Computed values

Task: estimate the DFT (r2SCAN) result for K2Cu(CO3)2 (No. 43).
Answer: electron density of states mass 7.3 m_e, effective density of conduction states at 300 K 4.9e+20 per cm³, distance to the next conduction band of its spin 0.00 eV, distance to the conduction bottom of the other spin 3.06 eV, hole mass 12 m_e and hole density of states mass 12 m_e

Q: What does DFT (r2SCAN) give for CaLaNd2Te4 (No. 123) (remark: 4f levels left out)?
A: The calculated band gap is 0.00 eV.

Q: What does r²SCAN+rVV10 with HSE06 band edges give for molybdenum(110)/aluminum nitride (10−10) (wurtzite type)?
A: The electron barrier is 2.75 eV.

Task: estimate the DFT (r2SCAN) result for CaAlTaO5 (C2/c).
Answer: energy above hull 7 meV/atom, cohesive energy 6.80 eV/atom, density 5.41 g/cm³ and formation energy with spin-orbit coupling -3.317 eV/atom

Task: estimate the HSE06 with spin–orbit coupling result for holes in MgSO4 (Cmcm).
Answer: Seebeck coefficient at 300 K (doping 1e+18 per cm³) 659 μV/K, Seebeck coefficient at 300 K (doping 1e+19 per cm³) 462 μV/K, Seebeck coefficient at 300 K (doping 1e+20 per cm³) 277 μV/K and Seebeck coefficient at 300 K (doping 1e+21 per cm³) 129 μV/K

Task: estimate the DFT (r2SCAN) result for La2IrIn8 (No. 123).
Answer: resistivity at 300 K 22.0 μΩ cm

Task: estimate the BEEF-vdW result for WTiS2Se2 (No. 187) (fixed WNbS2Se2 cell) (remark: without LO-TO splitting).
Answer: top optical phonon 399 cm⁻¹

Task: estimate the hybrid DFT (HSE06) result for a tellurium vacancy defect in wurtzite MgTe.
Answer: transition level above valence band (+2/0) 1.79 eV, transition level below conduction band (+2/0) 1.58 eV, transition level above valence band (0/-1) 2.93 eV, transition level below conduction band (0/-1) 0.44 eV, transition level above valence band (-1/-2) 3.31 eV and transition level below conduction band (-1/-2) 0.06 eV

Task: estimate the r²SCAN shifted to the HSE06 gap result for RbCrP2O5S2 (No. 5).
Answer: onset of direct absorption at 1 per μm 3.96 eV, calculated onset above band gap 0.04 eV, onset of direct absorption at 10 per μm 4.85 eV, direct absorption at 589 nm 0.00 per μm and efficiency of an ideal solar cell 0.5 μm thick by direct absorption 0.0 %

Task: estimate the r²SCAN+rVV10 result for an orthorhombic platinum digermanide (110)/orthorhombic nickel ferrite (100) [spinel (110)] junction (remark: this method failed a lab check: work of separation).
Answer: work of separation 1.65 J/m²

Q: What does PET-OMat-S (machine-learned potential) give for tin substituting for phosphorus in AlPO4 (No. 63) (1 out of 8)?
A: The substitution energy is 6.26 eV.

Q: What does DFT (r2SCAN) give for CuAl (No. 51)?
A: The mean phonon frequency (Cu) is 145 cm-1 and the mean phonon frequency (Al) is 272 cm-1.

Task: estimate the optB88-vdW result for Ba2CaF6(010) (No. 71) (5.9 Å slab).
Answer: surface ionization energy 8.10 eV

Q: What does r²SCAN+rVV10 with HSE06 band edges give for a hydrogen vacancy defect in C16H10Cl4O6Zn (No. 2) (chemical potentials from equilibrium with the compound's decomposition products, position 2i, (x, y, z) = (0.5, 0.63, 0.51)) (remark: further charges may be stable)?
A: The formation energy with Fermi level at valence band top (charge 0) is 1.19 eV and the formation energy with Fermi level at valence band top (charge -1) is 3.32 eV.

Task: estimate the DFT (r2SCAN) result for Sr2Rh (No. 62).
Answer: energy of formation -0.14 eV per atom

Q: What does DFT (r2SCAN) give for Sr2P2O7 (No. 62)?
A: The strongest infrared line is 1095 cm-1, the strongest infrared line's intensity is 1113 km/mol, the total infrared intensity is 6513 km/mol and the highest polar longitudinal frequency is 1207 cm-1.

Task: estimate the the study of adsorption in HSE06 (starting from r²SCAN's structures) result for MgZrN2(001) (No. 141) (remark: at this coverage).
Answer: adsorption energy of H by HSE06 0.17 eV

Q: What does DFT (r2SCAN) give for Ta4Hf3NbC4 (No. 1)?
A: The volume is 14.7 Å³ per atom.

Task: estimate the DFT (r2SCAN) result for SrGa3Al (No. 107).
Answer: unscreened plasma energy of free electrons 4.70 eV, least unscreened plasma energy over polarisations 2.80 eV, lowest plasmon 12.88 eV, sunlight absorbed by an opaque piece 38 %, daylight through a 10 nm film 17 % and width of hyperbolic range 0.22 eV

Q: What does DFT (r2SCAN) give for the crystalline CuMo/a-HfO2 interface (remark: a learned potential made the glass)?
A: The work function of the parted electrode is 3.997 eV and the unrelaxed work of separation is 2.178 J/m².

Task: estimate the DFT (r2SCAN) result for AlTaO4 (Pnc2) (at 600 K).
Answer: frequency below which heat is carried in 100 nm grains (50%) 90 cm-1 and frequency below which heat is carried in 100 nm grains (90%) 417 cm-1

Q: What does DFT (r2SCAN) give for iron substituting for platinum in TiNb2Pt (No. 131) (1 out of 8)?
A: The density of states within about 0.4 eV of the Fermi level is 0.775 states/eV per atom.

Q: What does DFT (r2SCAN) give for Ti4AsTe5 (C2/m)?
A: The colour CIELAB (L*) is 66, the colour CIELAB (a*) is 5, the colour CIELAB (b*) is -4 and the colour CIELAB (C*) is 7.

Task: estimate the HSEsol+SOC result for W2Al (I4/mmm).
Answer: lowest optical phonon at the zone centre (negative if imaginary) 148.7 cm⁻¹

Q: What does DFT (r2SCAN) give for La4FeSb2S10 (No. 57)?
A: The hole mass (along c) is 1.0 m_e and the hole mass (along b) is 9.3 m_e.

Task: estimate the r²SCAN+rVV10 result for amorphous Sn80Si12W8 oxide (remark: a learned potential made the glass; this method failed its lab check; its conductivities tend to be low).
Answer: Allen-Feldman thermal conductivity at 300 K 0.722 W/(m K) and thermal diffusivity at 300 K 0.305 mm²/s

Q: What does r²SCAN+rVV10 shifted to the HSE06 gap give for C16H16NO2Ru (No. 2)?
A: The refractive index at long wavelengths is 1.87, the electronic permittivity is 3.50, the refractive index at 589 nm is 1.93, the birefringence at long wavelengths is 0.135, the birefringence at 589 nm is 0.172 and the Abbe number is 19.

Task: estimate the DFT (r2SCAN) result for CaPtSn3 (No. 107) (remark: metallic, and in good metals electrons carry most of the heat).
Answer: bulk over shear modulus 6.64, longitudinal sound speed 3.34 km/s, transverse sound speed 1.18 km/s, mean sound speed 1.34 km/s, Debye temperature 136 K and minimum lattice thermal conductivity 0.37 W/(m K)

Task: estimate the LAK result for CaMgNiGa2 (P4/mmm) (at 6 GPa).
Answer: calculated band gap 0.00 eV

Task: estimate the DFT (r2SCAN) result for LaCo2Zn9 (No. 141).
Answer: electrons per atom (filled shells, La 5d) 3.1, band centre from the Fermi level (filled shells, La 5d) -2.26 eV, electrons per atom (filled shells, La 4f) 0.2, band centre from the Fermi level (filled shells, La 4f) -1.49 eV, electrons per atom (filled shells, Co 3d) 8.0 and band centre from the Fermi level (filled shells, Co 3d) -1.96 eV

Q: What does hybrid DFT (HSE06) give for interstitial H in amorphous HfSiO4 (mean over sites) (remark: this method failed its lab check; a learned potential made the glass; only 6 of 12 sites gave a value)?
A: The effective correlation energy U (charge 0) is -2.67 eV.

Task: estimate the DFT (r2SCAN) result for C12H11N3O3 (No. 2).
Answer: r2SCAN gap without the coupling 2.65 eV